DFT results

compound	space group	functional	quasiparticle band gap from QSGW including vertex corrections [eV]	Eg^dir (QSGW + vertex) [eV]	experiment
Mg2Zn2Te3Se	C2	QSGW with the vertex	3.27	3.27	-
rocksalt strontium monoxide	Fm-3m	QSGW with the vertex	6.54	6.62	band gap 5.7 eV, smallest direct gap 5.79 eV (NaCl type, single crystal, 2 K, direct gap at X point)